Simulation summary

Be2TeSe (I-42d)
functional: r2SCAN, harmonic
r2SCAN wavenumber of the lowest Γ-point optical phonon (negative when imaginary): 117 cm-1
highest zone-centre mode frequency from r²SCAN, neglecting LO–TO splitting: 568 cm-1
minimum r2SCAN phonon frequency at cell-doubling zone-boundary points (negative if imaginary): 82 cm-1
r2SCAN most negative phonon frequency (0 if no imaginary modes): 0 cm-1
maximum phonon frequency (r2SCAN): 568 cm-1
r²SCAN mean phonon frequency: 300 cm-1

Al2CuRh3 (P4/mmm), element: Al
functional: r2SCAN, harmonic
r2SCAN wavenumber of the lowest Γ-point optical phonon (negative when imaginary): 116 cm-1
highest zone-centre mode frequency from r²SCAN, neglecting LO–TO splitting: 374 cm-1
minimum r2SCAN phonon frequency at cell-doubling zone-boundary points (negative if imaginary): 64 cm-1
r2SCAN most negative phonon frequency (0 if no imaginary modes): 0 cm-1
maximum phonon frequency (r2SCAN): 391 cm-1
r²SCAN mean phonon frequency: 216 cm-1